Calculated properties

[PBEsol+DMFT] AlTi2Zn (space group I4/mmm, #139): γ = 13.652 mJ/(mol K²)
[DFT (r2SCAN)] La3Zn (space group P4/mmm, #123): E above hull = 0.0 meV/atom, atomization energy per atom = 3.51 eV atom⁻¹, density of states at the Fermi level = 0.78 per eV per atom, bare electronic specific heat coefficient γ = 7.32 mJ/(mol K²), calculated density = 6.17 g/cm^3
[DFT (r2SCAN)] As2Ir2La (space group P4/nmm, #129): heat capacity C_v at 50 K = 45.5 J/(mol K), heat capacity C_v at 100 K = 87.5 J/(mol K), heat capacity C_v at 200 K = 112.5 J/(mol K), heat capacity C_v at 298 K = 119.0 J/(mol K), heat capacity C_v at 600 K = 123.0 J/(mol K), heat capacity C_v at 1000 K = 124.0 J/(mol K)
[PBEsol+DMFT] Mn2MoN (space group R3m, #160), ε_biax = -2% in the (11-20) plane: γ = 20.084 mJ/(mol K²)